Simulation summary

[HSE06 with r2SCAN's spin-orbit shift] SnS2/Bi2Te3 van der Waals heterostructure: theoretical upper sheet's gap = 2.46 eV